Computed values

[r2SCAN] SrSeF6 (Fm-3m, #225): total spin moment per formula unit = 0.00 μB
[r2SCAN] Li2Ni3Zn4 (P-3m1): total spin moment per formula unit = 0.00 μB
[r²SCAN+D4] α-ZrNI: total spin moment per formula unit = 0.00 μB
[r²SCAN+U] Cr7O12 (P-1, #2): total spin moment per formula unit = 18.00 μB
[r2SCAN] CuFe3Zr8 (C222, #21): total spin moment per formula unit = 4.26 μB
[r²SCAN+rVV10] triclinic NbBiO4: total spin moment per formula unit = 0.00 μB
[PBE] L12 Pt3Mn (Pm-3m, #221): total spin moment per formula unit = 4.22 μB
[PBEsol+U] FeLiCl4 (I-4, #82) (remark: another spin order may be lower): total spin moment per formula unit = 5.00 μB